Simulation summary

r2SCAN+rVV10 run on Fm-3m Pd(110) on Pbcn MgTe2O5(010) (remark: this method failed a lab check: work of separation) finished: work of separation = 1.13 J/m²
r2SCAN+rVV10 run on Bi2Se3(0001)/HfGeO4(001) stack finished: work of separation = 0.31 J/m², shortest distance across = 3.12 Å, interface dipole = -0.17 eV
r2SCAN+rVV10 run on B13C2(0001)/hexagonal La(0001) stack finished: work of separation = 3.64 J/m², shortest distance across = 2.49 Å, contact potential = 1.43 eV
r2SCAN+rVV10 run on I4/mmm XeF2(110) on P-4m2 CdZnTe2(100) [zincblende (110)] finished: work of separation = 0.20 J/m², shortest distance across = 2.46 Å, interface dipole = -0.46 eV
r2SCAN+rVV10 run on HfS2(0001)/HgCdTe2(100) [zincblende (110)] stack finished: work of separation = 0.199 J/m², shortest distance across = 3.54 Å, interface dipole = 0.178 eV
r2SCAN+rVV10 run on Nb2AlC(0001)/Ca(111) stack finished: work of separation = 2.43 J/m², shortest distance across = 3.07 Å, contact potential = 1.84 eV
r2SCAN+rVV10 run on BaMoO3(110)/BeF2(10-11) stack (remark: this method failed a lab check: work of separation) finished: work of separation = 1.24 J/m²
r2SCAN+rVV10 run on AlInAs2(100) [zincblende (110)]/cubic BN(110) stack finished: work of separation = 0.25 J/m², shortest distance across = 3.19 Å, interface dipole = 0.10 eV
r2SCAN+rVV10 run on LaTe(100)/LaS(100) stack finished: work of separation = 0.76 J/m², shortest distance across = 3.20 Å, contact potential = 0.77 eV
r2SCAN+rVV10 run on P-3m1 ZrTe2(0001) on P-3m1 La2O3(01-11), fit 2 (remark: this method failed a lab check: work of separation) finished: work of separation = 0.391 J/m²
r2SCAN+rVV10 run on Fm-3m Rb2S(111) on Pn-3m Cu2O(111) finished: work of separation = 0.589 J/m², shortest distance across = 2.14 Å, interface dipole = -2.28 eV
r2SCAN+rVV10 run on P42/nmc ZrO2(101) on I41/amd TaBO4(100) finished: work of separation = 1.74 J/m², shortest distance across = 1.89 Å, interface dipole = -1.17 eV
r2SCAN+rVV10 run on Pnma Ni2Si(101) on P63/mmc AuSn(0001) finished: work of separation = 2.31 J/m², shortest distance across = 2.48 Å, contact potential = 0.57 eV
r2SCAN+rVV10 run on P42/nmc Nb4O5(101) on Pmc21 AlInN2(110) [wurtzite (10-10)] (remark: this method failed a lab check: work of separation) finished: work of separation = 2.11 J/m²
r2SCAN+rVV10 run on Al(100)/ZnAl2Se4(001) stack, fit 2 (remark: this method failed a lab check: work of separation) finished: work of separation = 0.659 J/m²
r2SCAN+rVV10 run on LaMg2(100)/NaF(100) stack (remark: this method failed a lab check: work of separation) finished: work of separation = 0.51 J/m²